[PBE] Sc2CSe (space group P3m1): cell volume = 85.61 Å³, number of atoms in the cell = 4, volume per atom = 21.40 Å³
[r²SCAN+U] Ba4Mn3TiO12 (space group R-3m): cell volume (hexagonal axes, 60 atoms) = 772.8 Å³
[HSE06] TlAlO2 (space group Ima2): cell volume = 241.2 Å³, number of formula units Z = 4
[r²SCAN+rVV10] LiLaPo2 (space group R-3m): cell volume (hexagonal axes, 12 atoms) = 402.1 Å³
[r2SCAN] ZnSiCO (space group R3m): cell volume (hexagonal axes, 12 atoms) = 130.0 Å³
[PBEsol] potassium sodium hexafluorosilicate (KNaSiF6) (space group P312): cell volume (Z = 1) = 137.7 Å³, volume per atom = 15.30 Å³
[r²SCAN+rVV10] Bi2Ge7Te10 (space group R3m): cell volume (hexagonal axes, Z = 3) = 1650 Å³
[r2SCAN] ScZr3Pt2 (space group Pmc21): cell volume (Z = 2) = 249.2 Å³, volume per atom = 20.77 Å³